First-principles data

With r²SCAN, we obtain for AuNiF6 (space group R-3) a magnetic moment per formula unit of 1.00 μB.
Calculations on tetragonal Zn2GeS4 (space group I-4) with HSEsol yield a magnetic moment per formula unit of 0.00 μB.
With r2SCAN+rVV10, we obtain for hexagonal U3PaSb5 (space group P63/mcm) (remark: the magnetic order is undecided) a magnetic moment per formula unit of 3.30 μB.
With r²SCAN, we obtain for PdSnF6 (space group I4/m) a magnetic moment per formula unit of 0.00 μB.
With r2SCAN+rVV10, we obtain for tetragonal SnZnLiNaS4 (space group I-4) a magnetic moment per formula unit of 0.00 μB.
Calculations on trigonal Cr5Fe3S12 (space group P-3) with r²SCAN yield a magnetic moment per formula unit of 4.0 μB.
Calculations on rhombohedral PuTlNa2F6 (space group R3) with r²SCAN yield a magnetic moment per formula unit of 5.0 μB.
With WC, we obtain for tetragonal CoFe2 (space group I4/mmm) (remark: not the ground state) a magnetic moment per formula unit of 4.76 μB.
Calculations on tetragonal Sn5Rh4 (space group P-4c2) with r2SCAN+rVV10 yield a magnetic moment per formula unit of 0.00 μB.
With r2SCAN+U, we obtain for NiHfO3 (space group R3c) a magnetic moment per formula unit of 0.00 μB.
With r²SCAN, we obtain for hexagonal Re2N (space group P63/mmc) a magnetic moment per formula unit of 0.00 μB.
With GGA-PBEsol, we obtain for orthorhombic Al3Ti2Li (space group Cmmm) a magnetic moment per formula unit of 0.00 μB.
Calculations on NaCu2HgF8 (space group I422) with r²SCAN yield a magnetic moment per formula unit of 1.00 μB.
With HSE, we obtain for orthorhombic barium nitridoborate (space group P212121) a magnetic moment per formula unit of 0.00 μB.
With r²SCAN, we obtain for cubic CoFeTaTi (space group F-43m) (remark: another spin order may be lower) a magnetic moment per formula unit of 1.82 μB.
With PBEsol+SOC, we obtain for orthorhombic FeKCsGeTe4 (space group I222) (remark: another spin order may be lower) a magnetic moment per formula unit of 3.98 μB.
With r²SCAN, we obtain for rutile-type osmium(IV) oxide a magnetic moment per formula unit of 0.00 μB.
With DFT-LDA, we obtain for monoclinic NiPd2 (space group C2/m) a magnetic moment per formula unit of 1.43 μB.
Calculations on monoclinic Zn2IrRuMg2 (space group Pm) with GGA-PBEsol yield a magnetic moment per formula unit of 0.41 μB.
Calculations on orthorhombic CuK6AsO2 (space group Cmmm) with r2SCAN+rVV10 yield a magnetic moment per formula unit of 0.00 μB.
With EV93, we obtain for monoclinic VNiO4 (space group C2/c) (remark: other calculations of this phase find no net moment) a magnetic moment per formula unit of 1.00 μB.
Calculations on Fe2Pb3O8 (space group C2) with PBE+U (remark: another spin order may be lower) yield a magnetic moment per formula unit of 8.46 μB.
Calculations on trigonal CrTaTi4B4 (space group P3m1) with HISS (remark: another spin order may be lower) yield a magnetic moment per formula unit of 3.07 μB.
Calculations on tetragonal Pd15Cr5C (space group P4/mmm) with GGA-PBE (remark: another spin order may be lower) yield a magnetic moment per formula unit of 16.55 μB.